We ran r²SCAN+rVV10 shifted to the HSE06 gap on Sr6Bi2AsP (P21/c) and found that its refractive index at 589 nm (nearly perpendicular to the ab plane) is 3.77, its refractive index at 589 nm (along b) is 3.95 and its refractive index at 589 nm (at 9° from a) is 3.95.
We ran r²SCAN+rVV10 with HSE06 band edges on BaZrN<sub>2</sub>(001)/tetragonal PbTiO<sub>3</sub>(210) and found that its valence offset (film less substrate) is 1.24 eV and its conduction offset (film less substrate) is 0.361 eV.
We ran DFT-r2SCAN on K<sub>2</sub>PaNpN<sub>4</sub> (P2/m) and found that its cohesive energy is 5.19 eV/atom, its density is 7.10 g/cm³ and its formation energy with spin-orbit coupling is -1.264 eV/atom.
We ran DFT-r2SCAN on Sc<sub>6</sub>Sb<sub>5</sub>As (C2/m) and found that its plasma frequency is 2.62 eV, its rms Fermi velocity is 6.71 ×10⁵ m/s, its resistivity times mean free path is 49.1 ×10⁻¹⁶ Ω m², its lowest plasma frequency is 2.56 eV, its highest plasma frequency is 2.66 eV and its resistivity times mean free path along best axis is 47.6 ×10⁻¹⁶ Ω m².
When SnVF4 (C2/c) is calculated with r²SCAN + SOC, the orbital moments (spins along b, V) is -0.026 μB.
We ran r²SCAN+rVV10 on the Bi(0001)–ZrS<sub>2</sub> monolayer interface and found that its unrelaxed work of separation is 0.341 J/m², its spacing is 3.084 Å, its work function of the contact is 4.038 eV and its change of vacuum level on adding the sheet is 1.212 eV.
When Sr<sub>4</sub>SbPO (I4mm) is calculated with HSE06 + SOC, the undoped conductivity over relaxation time (900 K) is 0.00019 ×10¹⁸ per Ω m s.
When Co<sub>3</sub>Te<sub>4</sub>I<sub>2</sub> (P-3m1) is calculated with r²SCAN+D4, the formation energy is -0.12 eV per atom.